Computed values

We ran r2SCAN on BaSrCo$_{4}$C$_{4}$ (space group I422, No. 97) and found that its theoretical density is 5.074 g/cm3, its average nearest-neighbour interatomic distance is 2.069 Å, its cell parameter a is 6.101 Å, its cell parameter along the c axis is 8.946 Å and its mean distance between the barium site and the 16 closest atoms is 3.235 Å.
When Bi$_{6}$IrO$_{12}$ (space group R$\bar{3}$, No. 148) is calculated with r2SCAN, the ab-plane hole mass is 2.4 m0 and the m$_{h}$* (∥ c) is 2.7 m0.